DFT results

According to r2SCAN+rVV10, ZnGaAlTe4 in I-4 (remark: without LO-TO splitting) has a top optical phonon of 317 cm-1. At the HSE level, TlInCdGeS<sub>4</sub> in I222, orthorhombic shows a theoretical band gap of 1.08 eV. At the HSE level, YCl3 in P-31c shows a theoretical band gap of 6.04 eV. According to r2SCAN with HSE06 band edges, O vacancy in BaWO4 in P21/c (site 4e at 0.22 0.73 0.55) (remark: further charges may be stable) has a transition level above valence band (+2/+1) of 3.79 eV, a transition level below conduction band (+2/+1) of 1.34 eV, a transition level above valence band (+1/0) of 3.83 eV and a transition level below conduction band (+1/0) of 1.30 eV. At the GGA-PBEsol level, hexagonal lanthanum oxide (under +3.6% shear between [1-100] and [0001]) shows a lowest optical phonon at the zone centre (negative if imaginary) of 103.7 cm⁻¹, a mean lattice thermal conductivity at 300 K of 3.633 W/(m K), a lattice thermal conductivity across the c axis at 300 K of 3.685 W/(m K), a lattice thermal conductivity along the c axis at 300 K of 3.528 W/(m K) and a mean lattice thermal conductivity at 300 K with a single isotope of each element of 3.634 W/(m K). According to r²SCAN, BiScO<sub>4</sub> in Cmmm, orthorhombic (T/K = 300) has a cubic forces at classical thermal displacements percent of harmonic of 15, a four phonon percent of heat carrying phonons scattering of 4 and a tunnelling percent of conductivity of 1. At the r²SCAN level, K<sub>2</sub>LiCoH<sub>6</sub> in P-3m1, trigonal (T/K = 300) shows a lattice thermal conductivity of 7.5 W/(m K), an isotopically pure lattice thermal conductivity of 7.6 W/(m K), a lattice thermal conductivity in 100 nm grains of 5.6 W/(m K), a lattice thermal diffusivity of 4.6 mm²/s and an isochoric heat capacity of 1.64 MJ/(m³ K). According to HSE, Cs<sub>2</sub>Na<sub>2</sub>ThSe<sub>4</sub> in C2/m, monoclinic has a theoretical band gap of 2.90 eV. At the r2SCAN + spin-orbit coupling level, holes in LaAsTe in Pnma (remark: The undoped crystal's own electrons and holes change the coefficient by 10 μV/K or more up to 10¹⁸ per cm³ at 300 K, up to 10¹⁹ at 600 K and up to 10²⁰ at 900 K, and the second set's often at heavier doping and lower temperature too. Those values hang on the gap, and on giving electrons and holes the same relaxation time. r2SCAN usually makes a gap too narrow. HSE06 gives these bands a gap of 0.39 eV) shows a highest power factor over relaxation time (300 K) of 11 ×10¹⁰ W/(m K² s), a highest power factor over relaxation time (600 K) of 21 ×10¹⁰ W/(m K² s) and a highest power factor over relaxation time (900 K) of 29 ×10¹⁰ W/(m K² s). At the r2SCAN+rVV10 level, CsTlY<sub>2</sub>Se<sub>4</sub> in P-6m2, hexagonal shows an energy above hull of 1 meV/atom, a cohesive energy of 4.65 eV/atom, a density of 5.71 g/cm³ and a formation energy with spin-orbit coupling of -1.806 eV/atom. According to an optimally tuned hybrid (PBE-based, with a spin-orbit correction), stannite Cu<sub>2</sub>ZnSiTe<sub>4</sub> in I-42m, tetragonal has a theoretical excess of the least direct gap over the band gap, by the optimally tuned hybrid of 0.13 eV. According to r²SCAN, Li<sub>3</sub>LaP<sub>2</sub> in P-3m1, trigonal has a field gradient Vzz (La) of -1.64 ×10²¹ V/m², a field gradient's asymmetry (La) of 0.00, a quadrupole coupling size (La) of 8.16 MHz, a highest NQR line (La) of 1.75 MHz, a field gradient Vzz (P) of 0.41 ×10²¹ V/m² and a field gradient's asymmetry (P) of 0.00. At the r2SCAN with HSE06 band edges level, a substitutional lead impurity at the bismuth site in bismuth selenite in P2<sub>1</sub>/c, monoclinic (site 4e, (x, y, z) = (0.33, 0.13, 0.69), μ limit with the lowest defect E<sub>form</sub>) shows a formation energy with Fermi level at valence band top (charge 0) of 1.12 eV and a formation energy with Fermi level at valence band top (charge -1) of 2.23 eV. According to PBEsol+DMFT, ScCo<sub>2</sub>Ga<sub>2</sub> in I4/mmm, tetragonal (using the YCo<sub>2</sub>Ga<sub>2</sub> cell parameters) has a largest lasting moment of a d shell in the paramagnet of 0.173 μB, a largest instantaneous moment of a d shell of 1.446 μB and a mass enhancement of the quasiparticles of 1.327. According to r²SCAN, lithium neodymium tetraphosphate in C2/c, monoclinic (remark: 4f levels left out) has an energy above hull of 0.0 meV/atom and a density of 3.38 g/cm³. Measurements on it find a density of 3.43 g/cm³ (monoclinic, from lattice constants). At the r2SCAN+rVV10 with HSE06 band edges level, a vacant tellurium site in tetradymite (Bi<sub>2</sub>Te<sub>2</sub>S) in R-3m, rhombohedral (remark: further charges may be stable) shows a zero phonon line (hole capture at charge 0) of 0.42 eV, a relaxation energy (hole capture at charge 0) of 0.39 eV, a mean phonon energy (hole capture at charge 0) of 7 meV, a lower bound on the Huang Rhys factor (hole capture at charge 0) of 58.3 and a classical barrier to nonradiative capture (hole capture at charge 0) of 0.00 eV. At the SevenNet-0 (machine-learned potential) level, NbAsS in Immm, orthorhombic shows a lowest optical phonon at the zone centre (negative if imaginary) of 66.29 cm⁻¹. At the r²SCAN level, Mg2NbS2F3 in P-6m2 shows a density of 3.64 g/cm³, an energy above competing phases of 141 meV/atom and a cohesive energy of 4.95 eV/atom. At the MACE-MPA-0 (machine-learned potential) level, TaInO<sub>2</sub> in R-3m, rhombohedral shows a shear modulus (Hill average) of 42.86 GPa, a Young's modulus (Hill average) of 116.7 GPa, an elastic constant C11 of 204.1 GPa, an elastic constant C12 of 109.3 GPa, an elastic constant C13 of 93.68 GPa and an elastic constant C33 of 259.8 GPa. At the r²SCAN level, BaMg<sub>2</sub>Au<sub>2</sub>Sn<sub>2</sub> in R-3m, rhombohedral shows a field gradient Vzz (Ba) of 0.85 ×10²¹ V/m², a field gradient's asymmetry (Ba) of 0.00, a quadrupole coupling size (Ba) of 4.82 MHz, a highest NQR line (Ba) of 2.41 MHz, a field gradient Vzz (Mg) of 0.95 ×10²¹ V/m² and a field gradient's asymmetry (Mg) of 0.00. At the HSE level, Fr<sub>2</sub>TlNbO<sub>4</sub> in I-4, tetragonal shows a theoretical least direct gap of 3.66 eV, a theoretical band gap with spin-orbit coupling of 3.38 eV and a theoretical least direct gap with spin-orbit coupling of 3.56 eV. According to HSE, BaRaPdO3 in C2/c has an energy of formation of -1.97 eV/atom. At the r2SCAN + spin-orbit coupling level, LaAgZnAs<sub>2</sub> in P3m1, trigonal (remark: The undoped crystal's own electrons and holes change the coefficient by 10 μV/K or more up to 10¹⁸ per cm³ at 600 K and up to 10¹⁹ at 900 K, and the second set's often at heavier doping and lower temperature too. Those values hang on the gap, and on giving electrons and holes the same relaxation time. r2SCAN usually makes a gap too narrow. HSE06 gives these bands a gap of 0.71 eV) shows a undoped carriers of each sign (300 K) of 2.6e+14 per cm³, a undoped carriers of each sign (600 K) of 1.8e+17 per cm³ and a undoped carriers of each sign (900 K) of 2.8e+18 per cm³. At the r2SCAN+rVV10 level, K<sub>4</sub>Sr<sub>2</sub>TiP<sub>4</sub> in Cc, monoclinic shows an energy above hull of 0.0 meV/atom, a cohesive energy of 3.36 eV/atom and a density of 2.56 g/cm³. At the HSE level, InMnGaF6 in P312 (+1.5% biaxial strain in the (0001) plane) shows a lowest optical phonon at the zone centre (negative if imaginary) of 46.48 cm⁻¹. At the r²SCAN level, the Zr<sub>6</sub>FeZn<sub>2</sub> (0001) surface in P-62m, hexagonal (outermost layer Zr<sub>3</sub>Zn<sub>2</sub>, subsurface Zr<sub>3</sub>Fe and, on the other side, outermost layer Zr<sub>3</sub>Fe, subsurface Zr<sub>3</sub>Zn<sub>2</sub>) shows a mean surface energy of 1.60 J/m² and a mean tensile surface stress averaged over directions of 1.7 N/m. At the r²SCAN level, NiPdZn<sub>2</sub> in P4/mmm, tetragonal (remark: metallic, and in good metals electrons carry most of the heat) shows a bulk over shear modulus of 2.56, a longitudinal sound speed of 5.10 km/s, a transverse sound speed of 2.59 km/s, a mean sound speed of 2.90 km/s, a Debye temperature of 369 K and a minimum lattice thermal conductivity of 1.0 W/(m K). According to r²SCAN, quartz-type gallium arsenate has a powder d of 1.09 pm/V, a largest d with pump and harmonic polarised alike of 1.58 pm/V and a Miller ratio of 0.155 pm/V. At the r²SCAN level, Sc<sub>2</sub>NiIr in P4/mmm, tetragonal shows a bulk modulus of 144 GPa. According to GGA-PBEsol, K<sub>2</sub>Ca<sub>2</sub>I<sub>5</sub>Br in P1, triclinic has an energy of formation of -1.79 eV/atom. According to r²SCAN, dimolybdenum phosphide in P2<sub>1</sub>/m, monoclinic has a mean Bader basin volume (Mo) of 14.8 Å³ and a mean Bader basin volume (P) of 14.9 Å³. According to r²SCAN, Ta<sub>4</sub>SiB<sub>5</sub> in Cmcm, orthorhombic has a volume of 10.7 Å³/atom.